Ti3AlC4 (space group Pm-3m) | DFT (r2SCAN) | isochoric molar heat capacity at 50 K 5.6 J/(mol K) | isochoric molar heat capacity at 100 K 36.0 J/(mol K) | isochoric molar heat capacity at 200 K 101.6 J/(mol K) | isochoric molar heat capacity at 298 K 140.8 J/(mol K) | isochoric molar heat capacity at 600 K 181.6 J/(mol K) | isochoric molar heat capacity at 1000 K 192.8 J/(mol K)
TiW (space group Amm2) | DFT (r2SCAN) | isochoric molar heat capacity at 50 K 11.8 J/(mol K) | isochoric molar heat capacity at 100 K 30.4 J/(mol K) | isochoric molar heat capacity at 200 K 43.4 J/(mol K) | isochoric molar heat capacity at 298 K 46.8 J/(mol K) | isochoric molar heat capacity at 600 K 49.0 J/(mol K) | isochoric molar heat capacity at 1000 K 49.6 J/(mol K)
Sr5Bi3 (space group P63/mcm) | r2SCAN+rVV10 | isochoric molar heat capacity at 50 K 124.8 J/(mol K) | isochoric molar heat capacity at 100 K 174.4 J/(mol K) | isochoric molar heat capacity at 200 K 192.8 J/(mol K) | isochoric molar heat capacity at 298 K 196.0 J/(mol K) | isochoric molar heat capacity at 600 K 198.4 J/(mol K) | isochoric molar heat capacity at 1000 K 199.2 J/(mol K)
BaAgSeF (space group P4/nmm) | DFT (r2SCAN) | isochoric molar heat capacity at 50 K 45.2 J/(mol K) | isochoric molar heat capacity at 100 K 74.4 J/(mol K) | isochoric molar heat capacity at 200 K 91.6 J/(mol K) | isochoric molar heat capacity at 298 K 96.0 J/(mol K) | isochoric molar heat capacity at 600 K 98.8 J/(mol K) | isochoric molar heat capacity at 1000 K 99.6 J/(mol K)